| crystal | symmetry | theory | phonon energy at 50% accumulation of the 77 K electrical resistivity [meV] |
|---|---|---|---|
| PSbTiZr | No. 186 | r²SCAN | 20 |